Computed values

formula  symmetry  case  functional  remark  E_form [eV per atom]  observed
cubic rubidium sodium arsenide (RbNa2As)  Fm-3m  -  r²SCAN  -  -0.47  -
tetragonal strontium copper fluoride (Sr5Cu2F12)  P4/mmm  -  r2SCAN+rVV10  -  -3.63  -
tetragonal AlCu intermetallic  P4/nmm  -  PET-OMAD-S (machine-learned potential)  -  -0.15  AlCu (C2/m): formation enthalpy = -9.5 kcal/mol (298 K)
InTeCl  P213  -  r2SCAN+rVV10  -  -0.83  -
tetragonal tungsten ruthenium nitride (WRuN)  P4/nmm  -  PET-OMAD-S (machine-learned potential)  -  -0.19  -
tetragonal lithium uranium fluoride (Li3UF6)  P4mm  -  r2SCAN+U  -  -3.43  -
tetragonal sodium aluminum phosphide (Na3AlP2)  I-42d  -  r²SCAN  -  -0.55  -
tetragonal calcium chromium fluoride (CaCrF4)  I4/mcm  -  r2SCAN+U  -  -3.50  -
CaH(BH4)  P3m1  -  r²SCAN  -  -0.42  -
hexagonal titanium molybdenum aluminum carbide (TiMoAlC)  P6_3mc  -  GGA-PBEsol  -  -0.57  -
AlB2N2P  P3m1  -  GGA-PBEsol  -  -0.69  -
orthorhombic hafnium zirconium silicide (Hf2Zr3Si5)  Cmcm  -  r²SCAN  -  -0.93  -
rhombohedral magnesium lead selenide (MgPbSe2)  R-3m  -  GGA-PBE  -  -0.93  -
tetragonal chromium iridium oxide (CrIrO4)  P-42_1m  -  r²SCAN  -  -1.57  -
NaSnN  P63mc  -  HSE06+D3  -  -0.17  -
monoclinic PbC4O4  C2/m  -  r2SCAN+rVV10  -  -0.57  -
rhombohedral magnesium cadmium sulfide (Mg5CdS6)  R3  -  r2SCANh  -  -1.54  -
hexagonal lithium gallium germanide (LiGaGe)  P6_3mc  -  MACE-MPA-0 (machine-learned potential)  -  -0.25  -
orthorhombic barium zirconium oxide (Ba3Zr4O11)  Cmmm  -  r²SCAN  -  -3.58  -
Ca2C3  C2/m  -  r²SCAN  -  -0.28  -
orthorhombic indium hafnium niobium nitride (InHfNbN4)  Ima2  -  r²SCAN  -  -1.07  -
orthorhombic cesium nickel platinum oxide (Cs4Ni3PtO8)  Amm2  -  r²SCAN  -  -1.25  -
rhombohedral bismuth copper mercury sulfide (BiCuHgS3)  R3m  -  r2SCAN+rVV10  -  -0.27  -
trigonal GaInSbP3  P3m1  -  LAK  doubtful: it includes the strain energy of another functional's geometry  -0.04  -
hexagonal potassium niobium oxide (KNbO2)  P6_3/mmc  -  GGA-PBEsol  -  -2.24  -
rhombohedral cobalt aluminum oxide (CoAl3O6)  R3  -  r²SCAN  -  -2.79  -
tetragonal AgGe2SbTe4  P4/mmm  -  r2SCAN+rVV10  -  -0.02  -
HgBeF4  Cmcm  -  HSE  -  -2.44  -
trigonal W2SeTe3  P3m1  -  optB88-vdW  doubtful: it includes the strain energy of another functional's geometry  -0.14  -
monoclinic La3Ge2Br2Cl  C2/m  spin-unpolarized  r2SCAN+rVV10  -  -1.73  -
TiSiC2  P3m1  -  GGA-PBEsol  -  -0.11  -
CaCu2Ga2  I4/mmm  -  GGA-PBEsol  -  -0.29  -